Calculated properties

Q: What does the Bethe-Salpeter equation for an X-ray absorption spectrum (on r2SCAN's bands) give for monoclinic Tb2(CN2)3 [C2/m]?
A: The cross-section at the first peak of the N K edge by the Bethe-Salpeter equation is 2.22 Mb.